{"formula": "AuCl6Cu", "sg": "R-3", "xc": "GGA-PBEsol", "cell volume (hexagonal axes) [Å³]": 523.8, "number of atoms in the cell": 24}
{"formula": "antifluorite GeMg2", "sg": "Fm-3m", "xc": "r2SCAN meta-GGA", "cell volume [Å³]": 256.6, "number of formula units Z": 4}